Calculated properties

Formula  Space group  Functional  Remark  Total magnetic moment [μB per formula unit]
AgHgCdInS₄  Pc  r²SCAN+rVV10  -  0.00
Cr₂Te₂Cl  Pnma  r²SCAN+rVV10  -  7.0
Na₇O₂(PO₄)  Cm  DFT (PBEsol)  -  0.00
CuIn12V3O28  P1  DFT (r2SCAN)  -  0.00
Sr₃TiFe₂O₉  P4/mmm  DFT (r2SCAN)  -  7.95
Ag₂ScInF₁₂  P1̄  DFT (r2SCAN)  -  0.00
TaAsF₈  P1  r²SCAN+D4  -  0.00
Zn₄SiN₄  P31m  DFT (r2SCAN)  -  0.00
Li11P2S9Cl3  P1  r²SCAN+rVV10  -  0.00
LiFe₃Cr₂O₈  Imm2  r²SCAN+U  -  5.00
beta-diniobium nitride  -  OFR2  -  0.00
BaFe(CO3)2  R-3m  DFT (r2SCAN)  the magnetic order is undecided  0.00
YAg₂ScO₄  R3̄m  DFT (r2SCAN)  -  0.00
Mg₁₄AgIn  P4/mmm  DFT (r2SCAN)  -  0.00
Hf₃AlN  Cmcm  DFT (r2SCAN)  -  0.00
BaNiAl₄  Pmma  DFT (r2SCAN)  -  0.00